DFT results

Within DFT (PBEsol), B2 AlIr (Pm-3m, cubic) (at 12 gigapascals) (remark: without LO-TO splitting) is found to have a highest Γ-point phonon frequency of 323 cm-1.

The (100) facet of manganese arsenide (Mn4As3) (C2/m, monoclinic) (Mn termination above As) was studied in DFT (r2SCAN), where its electron work function equals 4.0 eV.

Within DFT (r2SCAN), iron fluoride (FeF4) (P21/c, monoclinic) is found to have a maximum magnetic moment on an individual atom of 3.00 μ_B, a volume magnetization μ_0M of 0.00 T and a ferromagnetic stabilization energy relative to the lowest competing magnetic order of -24 meV per magnetic atom.

niobium aluminum antimonide (Nb5AlSb2) (I4/mcm, tetragonal) was studied in DFT (r2SCAN), where its formation energy from the elements equals -0.4 eV atom⁻¹.

Within DFT (r2SCAN), H2HfTe (R3m, rhombohedral) is found to have a shortest Hf–H distance of 2.08 angstrom, a shortest H–H bond length of 2.12 angstrom and a shortest H–Te distance of 2.70 angstrom.

Within rVV10, C6H6BFO2 (P21/c, monoclinic) ((010) biaxial strain, ε_∥ = +2%, ε_⊥ = 0) (remark: doubtful) is found to have a hole effective mass m_h* harmonically averaged over directions of 3.994 m_0.

zircon-type GdO4V (-2.4% [001] uniaxial strain) was studied in hybrid DFT (HSE06), where its calculated E_g equals 4.5 eV.

P-type carriers in C4H12CaO10 (P-1, triclinic) was studied in r2SCAN with spin–orbit coupling (remark: The holes are so heavy that they may hop rather than move in bands, which the calculation assumes), where its Seebeck coefficient (1e+18 cm⁻³ doping, 900 K) equals 756 μV K⁻¹, its Seebeck coefficient (1e+19 cm⁻³ doping, 900 K) equals 557 μV K⁻¹, its Seebeck coefficient (1e+20 cm⁻³ doping, 900 K) equals 358 μV K⁻¹ and its Seebeck coefficient (1e+21 cm⁻³ doping, 900 K) equals 154 μV K⁻¹.

C14H13Cl2NO4 (P-1, triclinic) was studied in r2SCAN+rVV10, where its electric field gradient V_zz at N equals -7.06 ×10²¹ V/m², its η_Q(N) equals 0.72, its unsigned quadrupole coupling constant (QCC) of N equals 3.49 MHz and its highest-frequency N NQR line equals 3.25 MHz.

Within r2SCAN+rVV10, BaAu2O4(112) [I41/a] grown on CaF2(110) [Fm-3m] is found to have a shortest interatomic distance across the interface of 2.05 angstrom.

Within hybrid DFT (HSE06), C16H32Cl2Ga2N2O2 (P-1) is found to have a calculated E_g (direct) of 4.00 eV and a calculated band gap including spin-orbit coupling of 3.89 eV.

CaO8P2Sn (C2/m, monoclinic) was studied in r2SCAN shifted to the HSE06 gap, where its real part of the refractive index for E ∥ b at 589 nm equals 1.65, its n(589 nm) at 22° from the a axis equals 1.67 and its index of refraction at 589 nm for light polarized 21° from the c-axis equals 1.70.

The (211) facet of palladium sulfide (Pd16S7) (I-43m, cubic) was studied in DFT (r2SCAN), where its surface energy per unit area equals 1.1 J/m^2.

Within r2SCAN+rVV10, Nd(HCO2)3 (R3m, rhombohedral) is found to have an elastic shear modulus of 34 GPa and a modulus of elasticity of 91 GPa.

Within r2SCAN+rVV10 with HSE06 band edges, P-3m1 Nd2O3(0001) on F-43m GaAs(111)B (remark: 4f levels left out) is found to have a valence band offset (film relative to the substrate) of -2.21 eV and a conduction band offset (film relative to the substrate) of 1.76 eV.

Within DFT (r2SCAN), the (100) η-carbide-type Cu3OTi3 surface is found to have a surface energy per unit area of 2.1 J/m^2.

ZnIn2CrO6 (P1) was studied in r2SCAN+U, where its m_e* (DOS) equals 7.5 m_0, its N_C (300 K) equals 5.2e+20 cm^-3, its energy of the next same-spin conduction band above the lowest conduction band equals 1.62 eV, its ΔE from CBM to opposite-spin CBM equals 1.60 eV, its hole effective mass m_h* equals 4.5 m_0 and its valence-band density-of-states effective mass equals 5.3 m_0.

Y2SiO5 (P21/c) was studied in DFT (r2SCAN), where its Y a-axis RMS displacement at 298 K equals 0.068 angstrom, its rms displacement of Y along the b axis at 298 K equals 0.066 angstrom, its root-mean-square displacement of yttrium along the c axis at 298 K equals 0.065 angstrom, its Si a-axis RMS displacement at 298 K equals 0.061 angstrom, its rms displacement of Si along the b axis at 298 K equals 0.062 angstrom and its root-mean-square displacement of silicon along the c axis at 298 K equals 0.063 angstrom.

neodymium selenide (NdSe2) (P21/c, monoclinic) was studied in r2SCAN+rVV10, where its bulk modulus K equals 74 GPa.

Within DFT (r2SCAN), vanadium manganese silicide (V4MnSi3) (I4/mcm, tetragonal) is found to have an elastic shear modulus of 124 GPa, a modulus of elasticity of 306 GPa, a ν of 0.23, a mass density of 5.62 g/cc, a bulk modulus B of 188 GPa and an A^U of 0.23.

silver nickel iodide (AgNiI4) (C2, monoclinic) was studied in DFT (PBEsol), where its max. atomic spin moment m_s equals 1.092 μ_B.

TiRuIrIn intermetallic (F-43m, cubic) was studied in DFT (r2SCAN), where its solar absorptivity of the opaque material equals 45 %, its daylight transmittance of a 10 nm film equals 17 % and its average interband ε₂ between 800 and 2500 nm equals 18.

Within HSE06 with spin–orbit coupling, n-type carriers in CaMg2Bi2 intermetallic (P-3m1, trigonal) is found to have a (S²σ/τ)_max at room temperature subject to abs(S) ≥ 100 μV/K of 17 ×10¹⁰ W/(m K² s).

a Sr/GaSb(001) Schottky contact was studied in DFT (r2SCAN), where its interface energy equals -3.10 J/m^2.

Within r2SCAN with HSE06 band edges, a vacancy on the O sublattice in CaO21P6Ta2 (C2/m, monoclinic) (4i position, fractional coordinates 0.28, 0, 0.46) (remark: further charges may be stable) is found to have a zero-phonon line (ZPL) for hole capture at q = +1 of 3.59 eV, a relaxation energy for hole capture in charge state +1 of 1.58 eV, a ⟨ħω⟩ (h⁺ capture, initial q = +1) of 88 meV, a classical energy barrier for hole capture by multiphonon emission at charge +1 of 0.64 eV, a luminescence peak if a centre of charge +1 captures a hole radiatively of 2.01 eV and an emission FWHM at room temperature for hole capture in charge state +1 of 0.91 eV.

Within hybrid DFT (HSE06), zinc molybdenum nitride (ZnMoN2) (P63/mmc, hexagonal) (under biaxial strain of +0.75% in the (10-10) plane) is found to have a calculated E_g of 0.9 eV.

Within PBE+D3, barium holmium zinc oxide (BaHo2ZnO5) (Pnma, orthorhombic) is found to have an ε(0) of 20. Experimentally, it has a static permittivity of 17.2 (ceramic, at 9.8 GHz).

Within DFT (r2SCAN), TiTaW4 intermetallic (Cmmm, orthorhombic) is found to have an imaginary part of the interband dielectric function at 3 eV of 21 and an imaginary part of the interband dielectric function at 5 eV of 25.

Within HSE06+D3(BJ), Cl6F2HLa3 (Cm, monoclinic) is found to have a formation energy from the elements of -2.9 eV atom⁻¹.

Holes in 2H-WSe2 (P63/mmc) was studied in r2SCAN with spin–orbit coupling (remark: The undoped crystal's own electrons and holes change the coefficient by 10 μV/K or more up to 10¹⁸ per cm³ at 900 K, and the second set's often at heavier doping and lower temperature too. Those values hang on the gap, and on giving electrons and holes the same relaxation time. r2SCAN usually makes a gap too narrow. HSE06 gives these bands a gap of 1.40 eV), where its Seebeck coefficient (1e+18 cm⁻³ doping, 900 K) equals 571 μV K⁻¹, its Seebeck coefficient (1e+19 cm⁻³ doping, 900 K) equals 465 μV K⁻¹, its Seebeck coefficient (1e+20 cm⁻³ doping, 900 K) equals 274 μV K⁻¹ and its Seebeck coefficient (1e+21 cm⁻³ doping, 900 K) equals 103 μV K⁻¹.

barium silver tantalum oxide (Ba4AgTa3O12) (Im-3m, cubic) was studied in DFT (r2SCAN), where its B/G equals 2.20, its longitudinal sound velocity v_L equals 5.41 km s⁻¹, its shear wave velocity equals 2.88 km s⁻¹, its Debye sound velocity v_D equals 3.22 km s⁻¹, its Debye temperature (Θ_D) equals 392 K and its minimum lattice thermal conductivity κ_min equals 1.0 W m⁻¹ K⁻¹.

yttrium magnesium sulfide (YMg4S5) (I4/mmm, tetragonal) was studied in DFT (r2SCAN), where its imaginary part of the interband dielectric function at 3 eV equals 1.2 and its imaginary part of the interband dielectric function at 5 eV equals 4.1.